monoclinic Mo2ZnO7 (#4), self-trapped hole by r2SCAN -> trapping energy 0.77 eV, level above valence band 2.35 eV, distortion energy 1.58 eV